Computed values

| Crystal | Space group | Functional | Specific heat cv at 298 K [kJ/(kg K)] |
|---|---|---|---|
| C2H4N8O2Zn | C2/c, #15 | r²SCAN+rVV10 | 0.840 |
| CaB2N2H10 | C2 | r²SCAN+rVV10 | 1.44 |